First-principles data

Calculations on interstitial Sn in calcium tin oxide (Ca$_{2}$SnO$_{4}$) (Pbam) with r²SCAN with HSE06 band edges (remark: further charges may be stable) yield an unpaired electron count at charge +4 of 0.00, an unpaired electron count at charge +3 of 1, an unpaired electron count at charge +2 of 0.00, an unpaired electron count at charge +1 of 1 and an unpaired electron count at charge 0 of 0.00.
With r²SCAN, we obtain for potassium plutonium nitride (KPuN$_{2}$) (R$\bar{3}$m) an optical reflectivity R at 450 nm of 26 %, an optical reflectivity R at 550 nm of 18 %, an optical reflectivity R at 633 nm of 16 % and an optical reflectivity R at 650 nm of 16 %.
Calculations on calcium platinum germanide (Ca$_{5}$PtGe$_{2}$) (I4/mcm) with r²SCAN yield a DOS(E$_{F}$) of 0.30 per eV per atom.
With r²SCAN+rVV10, we obtain for C4H5N3S (P21/c) an average volume of carbon atoms by Bader partitioning of 9.3 Å³, an average volume of hydrogen atoms by Bader partitioning of 5.8 Å³, an average volume of nitrogen atoms by Bader partitioning of 14.5 Å³ and an average volume of sulfur atoms by Bader partitioning of 26.7 Å³.
Calculations on cadmium indium chloride (CdIn$_{2}$Cl$_{6}$) (R3) with HSE06 yield a theoretical band gap of 1.67 eV.
With r²SCAN+U, we obtain for sodium calcium molybdenum fluoride (NaCaMoF$_{6}$) (P$\bar{3}$1c) an electron DOS effective mass of 0.76 m0, an effective density of states for electrons at T = 300 K of 1.6e+19 cm⁻³, an energy difference from the first conduction band to the next with the same spin of 0.30 eV, a DOS effective mass m*$_{DOS}$ (holes) of 40 m0, a 300 K effective density of valence-band states N$_{V}$ of 6.5e+21 cm⁻³ and a VB1–VB2 splitting in the spin channel of the VBM of 0.00 eV.
With HSE06, we obtain for ordered Mg$_{0.5}$Zn$_{0.5}$S (P$\bar{4}$m2) a smallest HSE06 direct gap between the first and second conduction bands near the band edge (up to 5 eV) of 0.70 eV.
Calculations on non-crystalline Sn$_{0.48}$Zn$_{0.37}$Ge$_{0.15}$O$_{1.63}$ with r²SCAN+rVV10 (remark: a learned potential made the glass; this method failed its lab check; its conductivities tend to be low) yield a κ$_{AF}$(100 K) of 0.453 W/m-K, a κ$_{AF}$(150 K) of 0.597 W/m-K, a κ$_{AF}$(200 K) of 0.693 W/m-K, a κ$_{AF}$(250 K) of 0.758 W/m-K, a κ$_{AF}$(400 K) of 0.860 W/m-K and a κ$_{AF}$(500 K) of 0.890 W/m-K.
Calculations on Sr2ScF7 (P21/c) with r²SCAN + spin-orbit coupling yield a spin-orbit-induced spin splitting in the valence band of 0.00 meV, a valence-band linear Rashba/Dresselhaus spin-splitting coefficient of 0.00 eV Å, a spin splitting Δ$_{CB}$ of 0.00 meV and a spin-splitting coefficient α$_{CB}$ of 0.00 eV Å.
Calculations on O vacancy in BiTa7O19 (P-6c2) (site 4h at 1/3 2/3 0.17, in the growth that favours it most) with r²SCAN with HSE06 band edges (remark: further charges may be stable) yield a formation energy (charge +2, Fermi level at VBM) of -4.35 eV, a formation energy (charge +1, Fermi level at VBM) of -1.22 eV and a formation energy (charge 0, Fermi level at VBM) of 2.00 eV.
With PBEsol, we obtain for RbCdSbBr₃Cl₃ (P1, #1) a lowest ω$_{opt}$(Γ) (< 0 if imaginary) of 24.63 cm-1.
Calculations on MoNi5 (P-62m) with r²SCAN yield a V/N of 11.2 Å^3/atom.
With AMSET without the carriers' screening of phonons (r²SCAN's bands fitted to HSE06's, with spin-orbit coupling), we obtain for InGeSe (R$\bar{3}$m) a μ$_{n}$ at 600 K from AMSET of 786 cm²/(V s), a Seebeck coefficient calculated with AMSET at 600 K and an electron concentration of 10¹⁹ cm⁻³ of -110 μV K⁻¹, an AMSET electron mobility along the second-best axis at 600 K of 785 cm²/(V s), a polar optical phonon scattering rate of electrons in the pure crystal at 600 K of 22.7 per ps, a fraction of electron scattering due to polar phonons in the pure crystal at 600 K of 94 % and an electrical conductivity at an electron concentration of 10¹⁹ cm⁻³ and 600 K (AMSET) of 658 S/cm.
With r²SCAN, we obtain for strontium nickel zinc phosphide (Sr$_{3}$Ni$_{2}$Zn$_{2}$P$_{4}$) (P$\bar{3}$m1) a Ni–P nearest-neighbor distance of 2.30 Å, a Zn–P nearest-neighbor distance of 2.40 Å, a Sr–P nearest-neighbor distance of 3.04 Å and a Sr–Ni nearest-neighbor distance of 3.19 Å.
With r²SCAN, we obtain for Y$_{6}$Pd$_{13}$Al$_{4}$ intermetallic (Im$\bar{3}$m) an optical reflectivity R at 450 nm of 46 %, an optical reflectivity R at 550 nm of 48 %, an optical reflectivity R at 633 nm of 56 % and an optical reflectivity R at 650 nm of 57 %.
With r²SCAN+rVV10, we obtain for non-crystalline Si$_{0.59}$Al$_{0.41}$O$_{1.795}$ (remark: a learned potential made the glass; this method failed its lab check; its conductivities tend to be low) an AF thermal conductivity at 300 K of 0.930 W/m-K and a 300 K thermal diffusivity of 0.511 mm²/s.
Calculations on Si on As's site in Ca3Ge2As4 (P21/c) (site 4e at 0.49 0.2 0.77) with r²SCAN with HSE06 band edges yield an acceptor level (-/0) above E$_{v}$ of 0.27 eV and an acceptor level (-/0) below E$_{c}$ of 0.95 eV.
With r²SCAN+rVV10 shifted to the HSE06 gap, we obtain for sodium barium scandium bromide (NaBaScBr$_{6}$) (P$\bar{3}$1c) a lowest photon energy with direct absorption coefficient α$_{dir}$ ≥ 1 μm⁻¹ of 4.74 eV, a theoretical excess of the optical onset over the energy gap of 0.04 eV, a lowest photon energy with direct absorption coefficient α$_{dir}$ ≥ 10 μm⁻¹ of 4.78 eV, an optical absorption coefficient for vertical transitions at a wavelength of 589 nm of 0.00 per μm and an ideal solar cell efficiency for a 0.5 μm thick absorber with direct absorption only of 0.0 %.
Calculations on YSiBO5 (P31) with r²SCAN yield a bulk elastic modulus of 170 GPa.
Calculations on P6$_{3}$/mmc SrAgP (0001) contacted by Fm$\bar{3}$m NiSi$_{2}$ (111) with r²SCAN+rVV10 with HSE06 band edges (remark: this method failed a lab check: a barrier's change between two metals on one substrate) yield an n-type SBH of 0.88 eV and a p-type SBH of 0.06 eV.
With r²SCAN, we obtain for ScZr2 (P6/mmm) a V$_{zz}$ at the Sc nucleus of -0.36 ×10²¹ V/m², a η$_{Q}$(Sc) of 0.00, a magnitude of the Sc quadrupole coupling constant of 1.90 MHz, a highest zero-field quadrupole resonance frequency of the Sc nuclei of 0.407 MHz, a V$_{zz}$ at the Zr nucleus of -8.25 ×10²¹ V/m² and a η$_{Q}$(Zr) of 0.00.
With r²SCAN's bands fitted to HSE06's (with spin-orbit coupling), we obtain for orthorhombic BaGe$_{2}$ a band-gap energy of the bands employed, from HSE06 with spin-orbit coupling (SOC) of 0.93 eV.
Calculations on Ti$_{4}$Mo$_{3}$Ir intermetallic (Pmmm) with r²SCAN yield an elastic constant C$_{11}$ of 266 GPa, an elastic constant C$_{12}$ of 160 GPa, an elastic constant C$_{13}$ of 170 GPa, an elastic constant C$_{22}$ of 259 GPa, an elastic constant C$_{23}$ of 169 GPa and an elastic constant C$_{33}$ of 259 GPa.
With PBEsol, we obtain for lutetium copper germanide (LuCuGe) (P6$_{3}$mc) a lowest ω$_{opt}$(Γ) (< 0 if imaginary) of 101.8 cm-1, an e-ph resistivity at 300 K (I ∥ ab) of 16.77 μΩ·cm, a phonon-limited electrical resistivity ρ$_{c}$ at 300 K of 53.14 μΩ·cm, a λ of 0.099 and an electronic MFP λ$_{e}$ (T = 300 K) of 23.35 nm.
With r²SCAN, we obtain for Ca$_{3}$Au$_{2}$In$_{4}$ intermetallic (C2/m) a Re(ε) at 633 nm of -7.2 and an imaginary part of the dielectric function at 633 nm of 25.
With r²SCAN+rVV10, we obtain for Cr$_{4}$GeTe$_{8}$ (F$\bar{4}$3m) an average net Bader charge per Cr atom of 0.98 e, an average net Bader charge per Ge atom of 0.40 e and an average net Bader charge per Te atom of -0.54 e.
With r²SCAN+U, we obtain for Rb2UCl6 (C2/m) a magnetic moment per atom of 0.22 μB/atom.
Calculations on C4H6N6O6 (P-1) with r²SCAN+rVV10 yield an average volume of carbon atoms by Bader partitioning of 7.5 Å³, an average volume of hydrogen atoms by Bader partitioning of 1.9 Å³, an average volume of oxygen atoms by Bader partitioning of 15.9 Å³ and an average volume of nitrogen atoms by Bader partitioning of 10.6 Å³.
Calculations on 1L-MoSe$_{2}$ supported on Pt (111) with r²SCAN+rVV10 yield an ideal work of separation (unrelaxed) of 1.05 J/m^2, an interfacial spacing of 2.55 Å, a WF of the contact of 5.86 eV and a sheet-induced vacuum level shift of -1.04 eV.
Calculations on N migration by the vacancy mechanism in ZrSiO4 (zircon-type, on O's site, paired with a vacancy of O, charge +1) with HSE06 (remark: In r2SCAN a form with the empty site further from the guest, or the host further rearranged, lies up to 0.5 eV below the lowest compact form; The r2SCAN search in 96 sites also met a path whose top is at only about 1.8 eV; this method missed its lab check) yield a migration barrier along [1 0 0] of 2.08 eV.
With r²SCAN, we obtain for yttrium scandium nickel carbide (Y$_{2}$Sc$_{4}$Ni$_{3}$C$_{3}$) (C2/c) a DOS(E$_{F}$) of 0.17 per eV per atom.
Calculations on the (111) surface of Li2InAl (F-43m) with r²SCAN yield a γ$_{surf}$ of 0.64 J/m^2.